Crystal & Space group & Method & Remark & Result \\
\hline
tetragonal Ni$_{2}$VSi$_{3}$ & P$\bar{4}$m2 & AM05 & - & cell volume 78.46 Å³; number of atoms in the cell 6 \\
trigonal Ga$_{4}$Al$_{2}$As$_{3}$Bi$_{3}$ & P3m1 & DFT-r2SCAN & - & cell volume (12 atoms) 326.9 Å³ \\
InGaTe2 & P63mc & DFT-r2SCAN & - & unit cell volume 277.0 Å³; number of atoms in the cell 8; volume per atom 34.63 Å³ \\
orthorhombic Ca$_{3}$Bi$_{2}$O & Pbam & DFT-r2SCAN & - & cell volume V (Z = 4) 645.8 Å³ \\
CsCd2AlTe4 & P2 & DFT-r2SCAN & - & unit cell volume (8 atoms) 350.6 Å³ \\
cubic MgCr$_{5}$Se$_{8}$ & F$\bar{4}$3m & DFT-PBEsol & - & cell volume V 1166 Å³; number of atoms in the cell 56; volume per atom 20.82 Å³ \\
trigonal Mg$_{3}$SeTe$_{2}$ & P3m1 & DFT-PBEsol & - & unit cell volume (12 atoms) 369.9 Å³ \\
cubic NaBi(BO$_{3}$)$_{2}$ & Pa$\bar{3}$ & DFT-r2SCAN & - & unit-cell volume (40 atoms) 458.4 Å³; volume per atom 11.46 Å³ \\
tetragonal Sn$_{3}$PbF$_{12}$ & P4/mmm & DFT-PBEsol & - & unit cell volume 339.1 Å³; number of formula units Z 1 \\
tetragonal In$_{2}$AsSb & P$\bar{4}$m2 & DFT-r2SCAN & - & volume of the conventional unit cell (4 atoms) 127.2 Å³ \\
tetragonal AgTlS$_{2}$ & P$\bar{4}$m2 & DFT-HSE06 & - & cell volume V (Z = 1) 102.7 Å³ \\
monoclinic EuTiV$_{2}$O$_{8}$ & C2 & DFT-r2SCAN & - & unit-cell volume 335.3 Å³; number of atoms in the cell 24 \\
tetragonal zirconium tritelluride & P4/nmm & SG4 & - & volume of the conventional unit cell (Z = 2) 216.9 Å³; volume per atom 27.12 Å³ \\
orthorhombic ReMoB$_{2}$ & Amm2 & DFT (LDA) & - & volume of the unit cell 79.15 Å³; number of atoms in the cell 8; volume per atom 9.894 Å³ \\
tetragonal In$_{4}$AlAsSb$_{4}$ & I$\bar{4}$m2 & DFT-HSE06 & - & unit cell volume 649.3 Å³; number of atoms in the cell 20 \\
Au6AgAl2 & Fmmm & DFT-HSE06 & - & conventional cell volume (Z = 4) 608.9 Å³ \\
tetragonal TiNiIn$_{5}$ & P4/mmm & BEEF-vdW & - & unit cell volume 150.7 Å³; number of atoms in the cell 7 \\
orthorhombic Hf$_{3}$SnSi$_{2}$Ge$_{2}$O$_{16}$ & Pmm2 & MACE-MPA-0 (machine-learned potential) & - & unit-cell volume 256.1 Å³; number of atoms in the cell 24 \\
triclinic CsRb$_{3}$H$_{4}$Se$_{4}$ & P1 & DFT-PBEsol & - & volume of the unit cell (12 atoms) 351.3 Å³ \\
orthorhombic Hf$_{2}$Co$_{2}$Zn & Immm & SevenNet-l3i5 (machine-learned potential) & - & volume of the unit cell 156.2 Å³; number of formula units Z 2; volume per atom 15.62 Å³ \\
rhombohedral Na$_{2}$ScInBr$_{6}$ & R3 & DFT-r2SCAN & - & unit cell volume (hexagonal axes, Z = 3) 951.4 Å³ \\
SnGe & F-43m & DFT-PBEsol & - & volume of the unit cell 228.1 Å³; number of formula units Z 4 \\
Ta2NbSe6H3 & Cm & DFT (LDA) & - & unit cell volume (24 atoms) 386.3 Å³ \\
monoclinic Sc$_{3}$Ag$_{2}$Sn$_{4}$ & C2/m & DFT-r2SCAN & - & volume of the unit cell 410.4 Å³; number of atoms in the cell 18; volume per atom 22.80 Å³ \\
tetragonal ZrAuIn & P4$_{2}$/mmc & PET-OMAD-S (machine-learned potential) & - & unit cell volume 137.2 Å³; number of atoms in the cell 6 \\
monoclinic RhAuSn$_{2}$ & P2$_{1}$/m & DFT-r2SCAN & - & cell volume (Z = 2) 158.8 Å³ \\
orthorhombic Nb$_{2}$MoSiGe & Pmc2$_{1}$ & vdW-DF2 & - & unit cell volume (10 atoms) 169.5 Å³ \\
BeHg4Te5 & I-4 & DFT-HSE06 & - & cell volume (Z = 2) 642.8 Å³ \\
monoclinic Rb$_{2}$U$_{3}$OsO$_{12}$ & C2/m & DFT-r2SCAN & - & unit-cell volume (Z = 2) 651.6 Å³ \\
rhombohedral CoNi$_{2}$Ag & R$\bar{3}$m & EAM (force field) & - & unit-cell volume (hexagonal axes, 12 atoms) 154.8 Å³ \\
Ti2Cu3Ga & P4/mmm & DFT (LDA) & doubtful & cell volume (6 atoms) 78.91 Å³ \\
tetragonal WNi$_{4}$ & I4/m & DFT-PBEsol & - & unit cell volume (10 atoms) 112.7 Å³ \\